Calculations on YRuIr [Imma] with r²SCAN yield a net moment of 0.10 μB per atom.
Calculations on NdTbH2I4 [P-6m2] with r2SCAN+rVV10 (remark: 4f levels left out) yield a calculated band gap of 3.11 eV.
With rVV10, we obtain for PdPtNi2Te8 [C2/m] a density of states within about 0.4 eV of the Fermi level of 0.549 states/eV per atom, a shear modulus (Hill average) of 25.89 GPa, a Young's modulus (Hill average) of 66.99 GPa, a highest zone-centre vibration of the computed cell of 194.2 cm⁻¹, an energy of mixing from PtNiTe4 and PdNiTe4 in the P2/m structure of 0.649 meV/atom and a Poisson's ratio (Hill average) of 0.294.
Calculations on La3Al2 [Imm2] (spin-orbit: if heavy) with r²SCAN yield a logarithmic mean energy of the phonons that couple in r2SCAN, with any correction for spin-orbit coupling of 6.9 meV, a London penetration depth without defects in r2SCAN, with any correction for spin-orbit coupling of 89 nm, a coherence length without defects in r2SCAN, with any correction for spin-orbit coupling of 309 nm, a spread of the superconducting gap over the Fermi surface in r2SCAN, with any correction for spin-orbit coupling of 43 % and a product of λ and the phonons' mean square energy in r2SCAN, with any correction for spin-orbit coupling of 93 meV².
Calculations on Sr2FeGeN [P2_1/m] with r²SCAN yield a plasma frequency of 2.33 eV, a rms Fermi velocity of 5.33 ×10⁵ m/s, a resistivity times mean free path of 52.6 ×10⁻¹⁶ Ω m², a lowest plasma frequency of 0.17 eV, a highest plasma frequency of 4.02 eV and a resistivity times mean free path along best axis of 17.9 ×10⁻¹⁶ Ω m².
With r2SCAN+rVV10, we obtain for P-1 In4Sn3O12(001) grown on Pnma SrCaGe(001) a work of separation of 2.20 J/m² and a shortest distance across of 2.19 Å.
Calculations on Nb2Rh2GaBi [I-42d] with r²SCAN yield an electron density of states mass of 0.50 m_e, an effective density of conduction states at 300 K of 8.9e+18 per cm³, a distance to the next conduction band of 0.00 eV, a hole mass of 0.68 m_e, a hole density of states mass of 1.2 m_e and an effective density of valence states at 300 K of 3.2e+19 per cm³.
With r2SCAN+rVV10, we obtain for Cu2HgSnTe2S2 [Fmm2] (at 300 K) a lattice thermal conductivity of 1.0 W/(m K), an isotopically pure lattice thermal conductivity of 1.0 W/(m K), a lattice thermal conductivity in 100 nm grains of 0.76 W/(m K), a lattice thermal diffusivity of 0.66 mm²/s, an isochoric heat capacity of 1.56 MJ/(m³ K) and a heat capacity weighted anharmonic linewidth percent of frequency of 4.6.
With GGA-PBEsol, we obtain for zirconium substituting for yttrium (next to 3 P and 3 Te) in Y8P3Te4Se [R-3m] (1 in 16) a density of states within about 0.4 eV of the Fermi level of 0.370 states/eV per atom.
Calculations on MnFe3Co8Ga4 [R-3m] with r²SCAN yield an electrons per atom (filled shells, Ga 4s) of 1.2, a band centre from the Fermi level (filled shells, Ga 4s) of -7.66 eV, an electrons per atom (filled shells, Ga 4p) of 2.8 and a band centre from the Fermi level (filled shells, Ga 4p) of -3.90 eV.
With r2SCAN+rVV10, we obtain for Tl3USn2Se6 [C2/m] an electron density of states mass of 6.4 m_e, an effective density of conduction states at 300 K of 4e+20 per cm³, a distance to the next conduction band of its spin of 0.01 eV, a hole mass of 0.83 m_e, a hole density of states mass of 2.7 m_e and an effective density of valence states at 300 K of 1.1e+20 per cm³.
Calculations on Pb3O2(OH)2·H2O [P42/nmc] with r²SCAN (remark: or more) yield a hole mass in the heaviest direction of 50 mₑ.
Calculations on palladium(IV) oxide [R-3m] with r2SCAN+rVV10 yield a bulk over shear modulus of 1.78, a longitudinal sound speed of 4.72 km/s, a transverse sound speed of 2.67 km/s, a mean sound speed of 2.97 km/s, a Debye temperature of 393 K and a minimum lattice thermal conductivity of 1.1 W/(m K).
Calculations on Y2CoRu3 [R-3m] with r²SCAN yield an energy of formation of -0.26 eV per atom.
With r2SCAN+rVV10, we obtain for a BaLa5Te8(110) slab [I-4] (terminated by Ba over Te) a work function of 1.86 eV.
Calculations on Rh4Si5 [P2_1/m] with r²SCAN yield a states at the Fermi level of 0.13 per eV per atom.